Computed values

Al7GaTe3Se3S2 (Pm) was studied in PBE+D3(BJ), where its cell volume equals 413.3 Å³ and its number of formula units Z equals 1.

Within HSE06 hybrid DFT, tetragonal Cd2S4Sn (I-4) is found to have a cell volume (Z = 2) of 366.6 Å³ and a volume per atom of 26.19 Å³.

Within r2SCAN meta-GGA, BaSrZr2O6 (Cmmm) is found to have a cell volume of 289.9 Å³ and a number of formula units Z of 2.

Within r2SCAN meta-GGA, Ru2AuAl3 (P4/mmm) is found to have a cell volume of 84.18 Å³ and a number of atoms in the cell of 6.

monoclinic AlPRb (C2/m) was studied in r2SCAN meta-GGA, where its cell volume (12 atoms) equals 310.7 Å³ and its volume per atom equals 25.89 Å³.

MgZnS2 (I-42d) was studied in r2SCAN meta-GGA, where its cell volume equals 336.8 Å³ and its number of formula units Z equals 4.

orthorhombic Ni2OSe (Fmmm) was studied in HISS, where its cell volume equals 441.7 Å³, its number of formula units Z equals 8 and its volume per atom equals 13.80 Å³.

orthorhombic FO2Pd (C222_1) was studied in DFT (PBEsol), where its cell volume (Z = 4) equals 182.9 Å³.